Simulation summary

Calculations on W substituting for Mo in Mo3Zn (space group Pm-3n) (1 in 24) with r²SCAN yield an electronic DOS in a window of about ±0.4 eV centered on the Fermi energy of 0.662 states/eV per atom.